r2SCAN+rVV10 gives Ba3Sb2Se7 (C2/c) an effective mass of holes in the b direction of 3.5 m₀, a hole effective mass at 10° from the c* axis of 3.5 m₀ and a hole effective mass at 10 degrees from the crystallographic a direction of 8.5 m₀.
r2SCAN+rVV10 gives C12H8CdN2O3S2 (P-1, no. 2) a hole effective mass at 23 degrees from the crystallographic a direction of 7.6 m₀, a hole effective mass along a direction 15° from [01−1] of 19 m₀ and a hole effective mass along a direction 10° from [1−1−1] of 29 m₀.
r2SCAN+rVV10 gives O6S2Sr (R3, no. 146) an in-plane (ab) hole effective mass of 11 m₀ and a mh* along c of 1.0 m₀.
r2SCAN gives TbHS (P-6m2) an in-plane (ab) hole effective mass of 0.19 m₀ and a mh* along c of 1.2 m₀.
r2SCAN+rVV10 predicts that BiDyK2S4 (P2/m, no. 10) has a hole effective mass at 2 degrees from the crystallographic a direction of 0.43 m₀, an effective mass of holes in the b direction of 2.4 m₀ and a hole effective mass at 2° from the c* axis of 7.7 m₀.
r2SCAN gives BiLi5O8Si2 (C2, no. 5) a hole effective mass at 7° from the c* axis of 1.2 m₀, an effective mass of holes in the b direction of 5.2 m₀ and a hole effective mass at 7 degrees from the crystallographic a direction of 8.8 m₀.
r2SCAN gives K3TmNb2O8 (P-3m1) an in-plane (ab) hole effective mass of 3.7 m₀ and a mh* along c of 4.4 m₀.
r2SCAN+rVV10 predicts that PaS4Sc (C2/m, no. 12) has a hole effective mass at 7° from the c* axis of 0.52 m₀, an effective mass of holes in the b direction of 0.96 m₀ and a hole effective mass at 7 degrees from the crystallographic a direction of 3.7 m₀.
r2SCAN gives As4Cs6O28U5 (P-1, no. 2) a hole effective mass at 24 degrees from the crystallographic a direction of 36 m₀.
r2SCAN+rVV10 gives CsKCd2As2 (P4mm) an in-plane (ab) hole effective mass of 0.34 m₀ and a mh* along c of 3.4 m₀.
r2SCAN gives H4Li2Zn (Pnma, no. 62) an effective mass of holes in the b direction of 1.4 m₀, a hole effective mass along [100] of 1.4 m₀ and a mh* along c of 1.5 m₀.
r2SCAN+rVV10 gives Be2Cl6LiRb (R-3, no. 148) an in-plane (ab) hole effective mass of 8.3 m₀ and a mh* along c of 25 m₀.
r2SCAN predicts that RbNaSnF6 (P-31c) has a mh* along c of 48 m₀.
r2SCAN predicts that Ca3O6U (R-3, no. 148) has an in-plane (ab) hole effective mass of 4.0 m₀ and a mh* along c of 6.8 m₀.
r2SCAN+rVV10 gives (NH4)2C6O8N6 (C2/m, no. 12) a hole effective mass along a direction 16° from [10−1] of 0.99 m₀, an effective mass of holes in the b direction of 1.4 m₀ and a hole effective mass along a direction 31° from [101] of 2.5 m₀.
r2SCAN gives AlNaP3Sr2 (C2/m, no. 12) an effective mass of holes in the b direction of 0.29 m₀ and a hole effective mass along [100] of 0.52 m₀.
r2SCAN+rVV10 predicts that C14H10Br2HgN4S2 (C2/c, no. 15) has a mh* along c of 1.4 m₀, an effective hole mass mh along the reciprocal axis a* of 16 m₀ and an effective mass of holes in the b direction of 20 m₀.
r2SCAN+rVV10 predicts that Ba2InAlSe5 (Cmc21) has a hole effective mass along [100] of 0.70 m₀, a mh* along c of 2.6 m₀ and an effective mass of holes in the b direction of 3.2 m₀.
r2SCAN+rVV10 gives KS4SiTb (P21, no. 4) an effective mass of holes in the b direction of 0.56 m₀, a hole effective mass along a direction 2° from [10−1] of 4.7 m₀ and a hole effective mass along a direction 15° from [101] of 11 m₀.
r2SCAN+rVV10 gives Ag2Br4Zn (I-42m, no. 121) an in-plane (ab) hole effective mass of 1.6 m₀ and a mh* along c of 1.7 m₀.
r2SCAN+rVV10 gives AgBaCrTe3 (P21/m, no. 11) an effective mass of holes in the b direction of 0.20 m₀, an effective hole mass mh along the reciprocal axis a* of 0.93 m₀ and a mh* along c of 1.6 m₀.
r2SCAN+rVV10 gives Cl6DyRbSn (P312, no. 149) an in-plane (ab) hole effective mass of 6.6 m₀ and a mh* along c of 8.8 m₀.
r2SCAN predicts that AgF6LiTi (P-31c, no. 163) has an in-plane (ab) hole effective mass of 11 m₀ and a mh* along c of 6.7 m₀.
r2SCAN gives OPoSrZn (P63mc, no. 186) an in-plane (ab) hole effective mass of 0.43 m₀ and a mh* along c of 6.0 m₀.
r2SCAN+U+rVV10 gives Cl2I2MnNa2 (C2/m, no. 12) an effective mass of holes in the b direction of 0.49 m₀, a hole effective mass at 2 degrees from the crystallographic a direction of 5.8 m₀ and a hole effective mass at 2° from the c* axis of 26 m₀.
r2SCAN+U predicts that CdF6Fe2 (P42/mnm, no. 136) has an in-plane (ab) hole effective mass of 45 m₀ and a mh* along c of 13 m₀.
r2SCAN+rVV10 gives AuBaTe3Tm (Cmcm, no. 63) a hole effective mass along [100] of 0.18 m₀, a mh* along c of 0.69 m₀ and an effective mass of holes in the b direction of 0.94 m₀.
r2SCAN gives Ga2O9Y4 (P21/c, no. 14) a hole effective mass mh* at 13° from the (100) normal of 0.77 m₀, a hole effective mass mh* at 13° from [001] of 4.1 m₀ and an effective mass of holes in the b direction of 7.8 m₀.
r2SCAN+U predicts that Li2Ni3O8Sb (R-3, no. 148) has an in-plane (ab) hole effective mass of 2.0 m₀ and a mh* along c of 2.4 m₀.
r2SCAN+rVV10 predicts that C10H8BrNO2 (P-1, no. 2) has a hole effective mass at 7 degrees from the crystallographic a direction of 1.4 m₀, a hole effective mass along a direction 14° from [111] of 1.8 m₀ and a hole effective mass along a direction 10° from [01−1] of 3.0 m₀.
r2SCAN+U gives BaLaMnSnO6 (Cm) a hole effective mass mh* at 7° from the (100) normal of 0.55 m₀, a hole effective mass mh* at 7° from [001] of 1.9 m₀ and an effective mass of holes in the b direction of 2.4 m₀.
r2SCAN+rVV10 gives C6H12N2S4 (C2/m, no. 12) a hole effective mass mh* at 17° from the (100) normal of 1.3 m₀, an effective mass of holes in the b direction of 1.6 m₀ and a hole effective mass mh* at 17° from [001] of 4.6 m₀.